First-principles data

compound & functional & remark & phonon entropy at 300 K [k_B per atom] & zero-point energy [meV per atom] \\
\hline
amorphous Fe$_{62}$B$_{19}$Co$_{19}$ & DFT (r2SCAN) & a learned potential made the glass & 3.04 & 48.2 \\